Calculated properties

Sc2AlIn [Fm-3m] | AM05 | volume of the unit cell: 325.2 Å³ | number of formula units Z: 4
FrLiPo [P4/nmm] | PET-MAD-S 1.6 (machine-learned potential) | volume of the conventional unit cell (Z = 2): 235.5 Å³